RhRbS₂ in R3m by r²SCAN -> hole mass (harmonic mean over directions) 1.302 m_e
SiF4 in C2/c by vdW-DF-C09 (remark: doubtful) -> hole mass (harmonic mean over directions) 7.369 m_e
C₄H₃P₃ in Pc by HSE06+D3 (remark: doubtful) -> hole mass (harmonic mean over directions) 2.827 m_e
In₂ScYN₄ in C2/m by SOGGA (remark: doubtful) -> hole mass (harmonic mean over directions) 0.406 m_e